Calculated properties

* InSbS (Cm), at 600 K: r²SCAN+rVV10 lattice thermal conductivity (k_L) 1.9 W m⁻¹ K⁻¹, lattice thermal conductivity without isotope scattering 1.9 W m⁻¹ K⁻¹, phonon thermal conductivity for a grain size of 100 nm 1.3 W m⁻¹ K⁻¹, thermal diffusivity due to phonons 1.3 mm²/s, constant-volume heat capacity 1.47 MJ/(m³ K), mode-heat-capacity-weighted average anharmonic linewidth as a percentage of frequency 4.5
* single-layer WS2 with a tetragonal HfSiO4 (101) overlayer: r²SCAN+rVV10 (remark: this method missed its lab check) film electronic permittivity (out-of-plane) 3.77
* (0001)-oriented NiSnSb surface (R-3m), 21.1 Å film: DFT-HSE06 N(E) within ~0.2 eV of E_F 0.403 states/eV per atom
* Ti3VC2Sb2 (P3m1): DFT-r2SCAN N(E) within ~0.2 eV of E_F 0.482 states/eV per atom